Calculated properties

According to r2SCAN+rVV10, the Ca-Ag-Bi compound Ca3AgBi2 (Pnma, #62) has an electric field gradient Vzz at Ag of 9.38 ×10²¹ V/m² and a (Vxx − Vyy)/Vzz at the Ag site of 0.26.
At the r2SCAN+rVV10 level, Cs2SiTe4Zn (Fddd, #70) shows an electric field gradient Vzz at Cs of 6.09 ×10²¹ V/m², a (Vxx − Vyy)/Vzz at the Cs site of 0.08, an abs(CQ) for Cs of 0.505 MHz, a highest NQR transition frequency for Cs of 0.108 MHz, an electric field gradient Vzz at Zn of 0.165 ×10²¹ V/m² and a (Vxx − Vyy)/Vzz at the Zn site of 0.05.
At the r2SCAN level, the Zr-Ru-Pd compound Zr3Ru2Pd (P4/mmm, #123) shows an electric field gradient Vzz at Ru of 1.29 ×10²¹ V/m², a (Vxx − Vyy)/Vzz at the Ru site of 0.00, an abs(CQ) for Ru of 14.3 MHz, a highest NQR transition frequency for Ru of 4.29 MHz, an electric field gradient Vzz at Pd of -1.49 ×10²¹ V/m² and a (Vxx − Vyy)/Vzz at the Pd site of 0.00.
At the r2SCAN+U+rVV10 level, Fr2AgMoCl6 (francium silver molybdenum chloride) (Fm-3m, #225) shows an electric field gradient Vzz at Fr of 0.00 ×10²¹ V/m², an electric field gradient Vzz at Ag of 0.029 ×10²¹ V/m², a (Vxx − Vyy)/Vzz at the Ag site of 0.00, an electric field gradient Vzz at Mo of 0.00 ×10²¹ V/m², an electric field gradient Vzz at Cl of 13.8 ×10²¹ V/m² and a (Vxx − Vyy)/Vzz at the Cl site of 0.00.
At the r2SCAN level, LaCuGa (C2/m) shows an electric field gradient Vzz at La of 6.52 ×10²¹ V/m², a (Vxx − Vyy)/Vzz at the La site of 0.18, an abs(CQ) for La of 32.5 MHz, a highest NQR transition frequency for La of 6.94 MHz, an electric field gradient Vzz at Cu of 4.86 ×10²¹ V/m² and a (Vxx − Vyy)/Vzz at the Cu site of 0.24.
At the r2SCAN level, the Ta-Mn-Ir-Pt compound TaMnIrPt (Pmmm, #47) shows an electric field gradient Vzz at Mn of -1.54 ×10²¹ V/m² and a (Vxx − Vyy)/Vzz at the Mn site of 0.98.
According to r2SCAN, Ga5O14SiY3 (P3, #143) has an electric field gradient Vzz at Y of -9.42 ×10²¹ V/m², a (Vxx − Vyy)/Vzz at the Y site of 0.83, an electric field gradient Vzz at Si of -2.35 ×10²¹ V/m² and a (Vxx − Vyy)/Vzz at the Si site of 0.00.
At the r2SCAN+rVV10 level, C8H18N2S (P-1, #2) shows an electric field gradient Vzz at S of -12.9 ×10²¹ V/m², a (Vxx − Vyy)/Vzz at the S site of 0.28, an abs(CQ) for S of 21.7 MHz and a highest NQR transition frequency for S of 11.0 MHz.